formula, symmetry, theory, result
CuTiHf, #107, r2SCAN meta-GGA, volume of the unit cell (Z = 2) 101.1 Å³
α-Se2Br2, -, r²SCAN+D4, volume of the unit cell (16 atoms) 495.8 Å³; volume per atom 30.99 Å³
ThAgNTe, #129, r2SCAN meta-GGA, volume of the unit cell (Z = 2) 177.4 Å³; volume per atom 22.18 Å³
Co6Ta7, #166, DFT (PBEsol), volume of the unit cell (hexagonal axes) 542.7 Å³; number of formula units Z 3